Task: estimate the DFT-r2SCAN result for Ir replacing Co (11-fold site) in CaCo₆As₄ (calcium cobalt arsenide) (No. 187) (1 in 18).
Answer: density of states within about 0.4 eV of the Fermi level 0.656 states/eV per atom

Q: What does r²SCAN+SOC give for intermetallic Rh₅AuIn₄ (No. 123)?
A: The density of states within about 0.4 eV of the Fermi level is 0.506 states/eV per atom.

Task: estimate the AM05 result for La replacing Ba in intermetallic Ba₂SrAu (No. 123) (1 in 16).
Answer: density of states within about 0.4 eV of the Fermi level 1.070 states/eV per atom

Task: estimate the DFT-PBEsol result for intermetallic Mg₂WPd₉ (No. 123).
Answer: density of states within about 0.4 eV of the Fermi level 0.682 states/eV per atom

Task: estimate the HISS result for a neutral missing Ge atom (site 1 of 5) in ordered Ge₂.₅Si₂.₅C (No. 1) (48-atom cell).
Answer: density of states within about 0.4 eV of the Fermi level 0.085 states/eV per atom

Task: estimate the r²SCAN+SOC result for PrTiGe (praseodymium titanium germanide) (No. 129).
Answer: density of states within about 0.4 eV of the Fermi level 1.447 states/eV per atom, largest spin moment on one atom 2.118 μB and largest orbital moment on one atom, in size 0.570 μB

Q: What does DFT (LDA) give for intermetallic Mo₂Ru₃Ni₃ (No. 187)?
A: The density of states within about 0.4 eV of the Fermi level is 0.833 states/eV per atom.

Q: What does SCAN+rVV10 give for Pb replacing Sn in MgTi₄SnC₂ (magnesium titanium tin carbide) (No. 187) (1 in 4)?
A: The density of states within about 0.4 eV of the Fermi level is 0.530 states/eV per atom.

Q: What does DFT-PBEsol give for Ca₂AlF₈ (calcium aluminum fluoride) (No. 12)?
A: The density of states within about 0.4 eV of the Fermi level is 1.066 states/eV per atom, the shear modulus (Hill average) is 26.93 GPa, the Young's modulus (Hill average) is 71.88 GPa, the Poisson's ratio (Hill average) is 0.335, the longitudinal speed of sound in a polycrystal is 5.909 km/s and the transverse speed of sound in a polycrystal is 2.945 km/s.

Q: What does DFT-PBEsol give for HfZrTeSe (Pm) (1 + 1 superlattice)?
A: The density of states within about 0.4 eV of the Fermi level is 0.397 states/eV per atom.

Task: estimate the DFT-r2SCAN result for Y₅Ta₂O₁₂ (yttrium tantalum oxide) (No. 12) (remark: doubtful: a missing or small moment may come from starting with too little spin, or none).
Answer: density of states within about 0.4 eV of the Fermi level 0.067 states/eV per atom

Task: estimate the DFT-r2SCAN result for Ag replacing Rh in intermetallic HfZrMoRh (No. 216) (1 in 8).
Answer: density of states within about 0.4 eV of the Fermi level 0.744 states/eV per atom

Task: estimate the DFT-PBEsol result for a neutral B interstitial in Ag7Cu (P4/mmm) (32-atom cell).
Answer: density of states within about 0.4 eV of the Fermi level 0.275 states/eV per atom

Task: estimate the TM result for HfVW₂O₁₀ (hafnium vanadium tungsten oxide) (No. 8).
Answer: density of states within about 0.4 eV of the Fermi level 0.128 states/eV per atom, spin polarisation near the Fermi level 75.24 % and largest spin moment on one atom 0.651 μB

Q: What does DFT-PBEsol give for Rh₁₀TiGe₅ (rhodium titanium germanide) (No. 6)?
A: The density of states within about 0.4 eV of the Fermi level is 0.513 states/eV per atom.

Q: What does DFT-PBEsol give for Y replacing Hf in Hf₂Cr₃Si (hafnium chromium silicide) (No. 194) (25% Y)?
A: The density of states within about 0.4 eV of the Fermi level is 0.989 states/eV per atom.

Q: What does DFT-HSE06 give for a neutral missing Hf atom (site 1 of 3) in ordered Hf₂.₅Zr₀.₅CN₂ (No. 164) (36-atom cell)?
A: The density of states within about 0.4 eV of the Fermi level is 0.153 states/eV per atom.

Task: estimate the DFT-HSE06 result for intermetallic IrNi₂CuAl₄ (No. 25).
Answer: density of states within about 0.4 eV of the Fermi level 0.226 states/eV per atom

Q: What does TM give for Ba₃Sr₂CaPd₃Ag₃ (No. 5) (-2% biaxial strain in the (100) plane)?
A: The density of states within about 0.4 eV of the Fermi level is 0.532 states/eV per atom.

Task: estimate the r²SCAN+SOC result for Ca₃AlO (calcium aluminum oxide) (No. 221).
Answer: density of states within about 0.4 eV of the Fermi level 0.519 states/eV per atom

Q: What does HSE12s give for ordered Ti₂ZnAl₁.₅Ga₁.₅ (No. 8)?
A: The density of states within about 0.4 eV of the Fermi level is 0.318 states/eV per atom and the energy of mixing from Ti2ZnAl3 and Ti2ZnGa3 in the Cmmm structure is -6.432 meV/atom.

Q: What does DFT-r2SCAN give for intermetallic Hf₂OsAl₃ (No. 194)?
A: The density of states within about 0.4 eV of the Fermi level is 0.576 states/eV per atom.

Q: What does MS-B86bl give for ordered Sr₀.₅Ca₀.₅RuSi₀.₂₅Ge₀.₇₅ (No. 107)?
A: The density of states within about 0.4 eV of the Fermi level is 0.409 states/eV per atom.

Task: estimate the LDA (VWN) result for ordered Sr₀.₅Ca₀.₅La₂InN (No. 139).
Answer: density of states within about 0.4 eV of the Fermi level 0.606 states/eV per atom

Task: estimate the DFT-PBEsol result for Ti8AgPdZn2 (I4/mmm) (+1% uniaxial strain along [001], other dimensions held).
Answer: density of states within about 0.4 eV of the Fermi level 0.789 states/eV per atom, energy relative to the unstrained cell 0.723 meV/atom and uniaxial stress, positive in tension 1.515 GPa

Task: estimate the DFT-r2SCAN result for InZr₃C₂ MAX phase.
Answer: density of states within about 0.4 eV of the Fermi level 0.258 states/eV per atom

Q: What does HSEsol give for Mg3Y3PdAuCu (P3)?
A: The density of states within about 0.4 eV of the Fermi level is 0.645 states/eV per atom.

Q: What does MS-B86bl give for Mo₃VS₈ (molybdenum vanadium sulfide) (No. 187) (+1.5% biaxial strain in the (0001) plane, other dimensions held)?
A: The density of states within about 0.4 eV of the Fermi level is 0.109 states/eV per atom, the spin polarisation near the Fermi level is -43.45 % and the largest spin moment on one atom is 0.994 μB.

Task: estimate the MGGAC result for intermetallic RhPt₂AlGa (No. 65) (2 + 2 superlattice) (remark: doubtful: the k-mesh, or the interpolation on it, may be too coarse).
Answer: density of states within about 0.4 eV of the Fermi level 0.253 states/eV per atom

Q: What does DFT-r2SCAN give for neutral O in an interstitial position in intermetallic NiAl (No. 164) (54-atom cell)?
A: The density of states within about 0.4 eV of the Fermi level is 0.700 states/eV per atom, the spin polarisation near the Fermi level is -38.85 %, the net spin moment of the cell is 11.98 μB and the largest spin moment on one atom is 0.871 μB.

Q: What does DFT (LDA) give for intermetallic CoRu (No. 164) (on the lattice of CoFe)?
A: The density of states within about 0.4 eV of the Fermi level is 1.602 states/eV per atom, the spin polarisation near the Fermi level is -23.30 % and the largest spin moment on one atom is 0.833 μB.

Q: What does r²SCAN+SOC give for intermetallic Rh₂Pt₃ (No. 139)?
A: The density of states within about 0.4 eV of the Fermi level is 1.467 states/eV per atom.